Simulation summary

At the DFT-r2SCAN level, AuPd₄Pt₂ (C2/m) shows a hydrostatic bulk modulus of 194 GPa.
At the DFT-r2SCAN level, four-layer Aurivillius Bi₄O₁₅SrTi₄ (Cmc2₁) shows a hydrostatic bulk modulus of 86.9 GPa.
According to DFT-r2SCAN, La4Ag2S (C2/m) has a hydrostatic bulk modulus of 49.1 GPa.
According to DFT-r2SCAN, Ca2CoSn8 (P4/mmm) has a hydrostatic bulk modulus of 52.0 GPa.
At the r2SCAN+rVV10 level, AsS₃Sr (P1) shows a hydrostatic bulk modulus of 22.8 GPa.
At the DFT-r2SCAN level, PtSiZr₄ (P4/mcc) shows a hydrostatic bulk modulus of 136 GPa.
According to DFT-r2SCAN, YHfSn (P4/nmm) has a hydrostatic bulk modulus of 82.0 GPa.
According to r2SCAN+rVV10, CuGaSe₄Sn (I-4) has a hydrostatic bulk modulus of 42.6 GPa.
According to DFT-r2SCAN, Al₄CaS₇ (Pmn2₁) has a hydrostatic bulk modulus of 21.8 GPa.
According to DFT-r2SCAN, Bi₅In₂O₁₂ (C2/m) has a hydrostatic bulk modulus of 115 GPa.
According to DFT-r2SCAN, AlGaLa₂ (Amm2) has a hydrostatic bulk modulus of 45.9 GPa.
According to DFT-r2SCAN, Au₂Ba₈In (C2/m) has a hydrostatic bulk modulus of 15.4 GPa.
According to DFT-r2SCAN, MgSr₃Zn₃ (Cmcm) has a hydrostatic bulk modulus of 28.0 GPa.
According to DFT-r2SCAN, As₂NbTi (P-3m1) has a hydrostatic bulk modulus of 129 GPa.
According to DFT-r2SCAN, Al₃Y₂ (Fdd2) has a hydrostatic bulk modulus of 73.8 GPa.
According to DFT-r2SCAN, O₁₉Sb₆Sr₄ (I23) has a hydrostatic bulk modulus of 93.5 GPa.